Computed values

r2SCAN run on trigonal BeIr3FeMg (P3m1, trigonal) finished: cell volume (Z = 1) = 77.70 Å³, volume per atom = 12.95 Å³
MACE-MPA-0 (machine-learned potential) run on monoclinic ZnAg2Sr2 (C2/m, monoclinic) finished: cell volume = 279.2 Å³, number of formula units Z = 2, volume per atom = 27.92 Å³
rVV10 run on SnC2N2S2 (P-1) finished: cell volume (14 atoms) = 274.8 Å³
PBEsol run on tetragonal CdNaKTe2 (I-4m2, tetragonal) finished: cell volume (10 atoms) = 326.2 Å³, volume per atom = 32.62 Å³